| crystal | theory | remark | result |
|---|---|---|---|
| CuBSe₂(110)/RbLuSe₂(101̄4) heterostructure | r²SCAN+rVV10 with HSE06 band edges | - | ΔEv (CuBSe₂ relative to RbLuSe₂) 0.127 eV; ΔEc (CuBSe₂ relative to RbLuSe₂) -0.183 eV |
| t-HfO₂(001)/Cu₂CdSiTe₄(110) heterostructure | r²SCAN+rVV10 with HSE06 band edges | - | ΔEv (HfO₂ relative to Cu₂CdSiTe₄) -3.52 eV; ΔEc (HfO₂ relative to Cu₂CdSiTe₄) 1.65 eV |
| HfS₂(0001)/RuSb₂(010) heterostructure, coincidence cell 2 | r²SCAN+rVV10 with HSE06 band edges | - | ΔEv (HfS₂ relative to RuSb₂) -1.12 eV; ΔEc (HfS₂ relative to RuSb₂) 0.200 eV |
| Li₃Sb(110)/SrTiO₃(110) heterostructure | r²SCAN+rVV10 with HSE06 band edges | - | ΔEv (Li₃Sb relative to SrTiO₃) 3.30 eV; ΔEc (Li₃Sb relative to SrTiO₃) 0.99 eV |
| SrZnF₄(112)/trigonal La₂O₃(0001) heterostructure | r²SCAN+rVV10 with HSE06 band edges | - | ΔEv (SrZnF₄ relative to La₂O₃) -2.71 eV; ΔEc (SrZnF₄ relative to La₂O₃) -0.33 eV |
| AlN(101̄0)/Cu₂CdSiS₄(110) heterostructure | r²SCAN+rVV10 with HSE06 band edges | - | ΔEv (AlN relative to Cu₂CdSiS₄) -1.82 eV; ΔEc (AlN relative to Cu₂CdSiS₄) 1.46 eV |
| Fm-3m RbH(100) on Pna21 CdP2(100) | r²SCAN+rVV10 with HSE06 band edges | - | ΔEv (RbH relative to CdP₂) -1.16 eV; ΔEc (RbH relative to CdP₂) 0.62 eV |
| Dy₂O₃(110)/SrTiO₃(110) heterostructure | r²SCAN+rVV10 with HSE06 band edges | 4f levels left out | ΔEv (Dy₂O₃ relative to SrTiO₃) 0.63 eV; ΔEc (Dy₂O₃ relative to SrTiO₃) 2.79 eV |
| BaAu₂O₄(110)/MgTiO₃(0001) heterostructure | r²SCAN+rVV10 with HSE06 band edges | - | ΔEv (BaAu₂O₄ relative to MgTiO₃) 1.54 eV; ΔEc (BaAu₂O₄ relative to MgTiO₃) -0.72 eV |
| R-3m CdCN2(01-12) on Fm-3m BaF2(110) | r²SCAN+rVV10 with HSE06 band edges | - | ΔEv (CdCN₂ relative to BaF₂) 3.42 eV; ΔEc (CdCN₂ relative to BaF₂) -1.82 eV |
| RbLaS₂(101̄4)/TiO₂(100) [P4₂/mnm] heterostructure | r²SCAN+rVV10 with HSE06 band edges | - | ΔEv (RbLaS₂ relative to TiO₂) 1.60 eV; ΔEc (RbLaS₂ relative to TiO₂) 1.66 eV |
| Cu₂SiS₃(010)/hexagonal MoTe₂(0001) heterostructure | r²SCAN+rVV10 with HSE06 band edges | - | ΔEv (Cu₂SiS₃ relative to MoTe₂) -0.938 eV; ΔEc (Cu₂SiS₃ relative to MoTe₂) 0.360 eV |
| Fdd2 Sr3P4(010) on F-43m GaP(110) | r²SCAN+rVV10 with HSE06 band edges | - | ΔEv (Sr₃P₄ relative to GaP) 0.520 eV; ΔEc (Sr₃P₄ relative to GaP) -0.192 eV |
| Ca₃BN₃(110)/rhombohedral MoS₂(0001) heterostructure | r²SCAN+rVV10 with HSE06 band edges | - | ΔEv (Ca₃BN₃ relative to MoS₂) 0.808 eV; ΔEc (Ca₃BN₃ relative to MoS₂) 0.688 eV |
| Mg₂Sn(110)/monoclinic BiVO₄(111̄) heterostructure | r²SCAN+rVV10 with HSE06 band edges | - | ΔEv (Mg₂Sn relative to BiVO₄) 3.18 eV; ΔEc (Mg₂Sn relative to BiVO₄) 0.0858 eV |
| P21/c As2Se3(010) on F-43m InAs(110) | r²SCAN+rVV10 with HSE06 band edges | - | ΔEv (As₂Se₃ relative to InAs) -0.757 eV; ΔEc (As₂Se₃ relative to InAs) 0.917 eV |